First-principles data

Compound	Space group	Method	Result
RbLi2AsBr6	R-3	PBEsol	elastic constant C13 5.86 GPa; elastic constant C33 19.73 GPa; elastic constant C44 4.42 GPa; Poisson's ratio (Hill average) 0.272; longitudinal speed of sound in a polycrystal 2.588 km/s; transverse speed of sound in a polycrystal 1.449 km/s
hexagonal Pt-Zn-Ag compound PtZnAg$_{2}$	P$\bar{6}$m2	PBEsol	elastic constant C13 102.8 GPa; elastic constant C33 241.9 GPa; elastic constant C44 35.70 GPa; Drude plasma energy (mean over directions) 7.040 eV; Drude plasma energy (in the basal plane) 7.719 eV; Drude plasma energy (along c) 5.433 eV